1. Ta4C2SbAs (#187): r2SCAN meta-GGA d_NN(Ta–C) 2.21 Å, d_NN(Ta–As) 2.66 Å, d_NN(Ta–Sb) 2.89 Å